Fe$_{6}$Co in C2/m / GGA-PBE / total spin moment 16.24 μB per formula unit
CsNbB2O6 in Pmn21 / HSE / net magnetic moment 0.00 μB/formula unit
Pd$_{4}$Ni$_{5}$ in I4/mmm / HISS / M$_{tot}$ 5.06 μB per formula unit
Mn$_{2}$P$_{2}$As$_{3}$BrCl$_{2}$ in Cm / r2SCAN+rVV10 (remark: another spin order may be lower) / total magnetic moment 8.91 μB per formula unit
WV2O6 in P42/mnm / HSE (remark: other calculations of this phase find no net moment) / magnetic moment per formula unit 4.00 μB
Dy$_{2}$Fe$_{14}$Al$_{3}$ in R-3m / r²SCAN (remark: 4f moments left out) / total spin moment 34.02 μB/formula unit
La$_{2}$Ni$_{2}$In in Cmmm / r²SCAN / total magnetic moment 0.00 μB per formula unit
Pb$_{4}$MoWCr$_{2}$O$_{12}$ in I4/mmm / LDA (remark: not the ground state) / total magnetic moment 4.49 μB/formula unit
Hf$_{4}$Cr$_{3}$N$_{7}$ in C2/m / HSE03 (remark: another spin order may be lower) / magnetic moment 8.02 μB/formula unit
D019 WCo3 in P63/mmc / r²SCAN (remark: other calculations of this phase find no net moment) / magnetic moment 1.73 μB per formula unit
Sr$_{2}$LaFeO$_{6}$ in Fm-3m / LAK (remark: not the ground state) / magnetic moment per formula unit 3.0 μB
Sc5Si4 in Cmce / r²SCAN / total magnetic moment 0.00 μB per formula unit
Ni2FeO6 in P-31m / r2SCAN+U / magnetic moment per formula unit 0.00 μB
rhombohedral BaTiO$_{3}$ / GGA-PBE / magnetic moment 0.00 μB/formula unit
CdMnTe$_{2}$ in R3m / r2SCAN+rVV10 / magnetic moment per formula unit 0.00 μB
MgGa$_{2}$SiN$_{4}$ in Pmn2$_{1}$ / r2SCAN+rVV10 / net moment 0.00 μB/formula unit
FeIr$_{4}$Ge$_{3}$ in P4/mmm / HSEsol (remark: another spin order may be lower) / magnetic moment 4.39 μB/formula unit
MgNiSb in P4/nmm / GGA-PBEsol / M$_{tot}$ per f.u. 0.00 μB
YCdZn$_{2}$P$_{3}$ in Cmc2$_{1}$ / r2SCAN+rVV10 / total magnetic moment 0.00 μB per formula unit
CrSe$_{2}$ in Pa-3 / rev-vdW-DF2 (remark: another spin order may be lower) / magnetic moment per formula unit 2.11 μB
Li$_{2}$Zr$_{3}$N$_{4}$ in P-3m1 / r²SCAN / total magnetic moment 0.00 μB per formula unit
NbCoGa$_{2}$ in P4/mmm / r²SCAN (remark: other calculations of this phase find no net moment) / net magnetic moment 0.61 μB per formula unit
ZnGa$_{2}$GeAs$_{4}$ in I-42m / r²SCAN / net magnetic moment 0.00 μB/formula unit
YZrCN in P4/mmm / r²SCAN / magnetic moment 0.00 μB/formula unit
CsScMnBr6 in P312 / r²SCAN (remark: another spin order may be lower) / magnetic moment 5.00 μB per formula unit
V$_{4}$P$_{7}$ in P-4m2 / r²SCAN (remark: the magnetic order is undecided) / total magnetic moment 0.00 μB/formula unit
LiScTi$_{2}$O$_{6}$ in Pmc2$_{1}$ / r²SCAN / M$_{tot}$ 0.00 μB per formula unit
MoRu$_{4}$Ga$_{3}$ in Im-3m / r²SCAN / magnetic moment per formula unit 0.00 μB
WMnFeZn in F-43m / AM05 (remark: another spin order may be lower) / total magnetic moment per formula unit 0.84 μB
NaAc$_{2}$FeSe$_{6}$ in Fm-3m / HSE12s (remark: another spin order may be lower) / total magnetic moment 3.60 μB per formula unit
Rb$_{2}$PuBr$_{4}$Cl$_{2}$ in C2/m / r2SCAN+U / magnetic moment per formula unit 0.00 μB
FePb$_{2}$ in P4$_{2}$/mnm / HLE17 (remark: not the ground state) / magnetic moment 2.70 μB per formula unit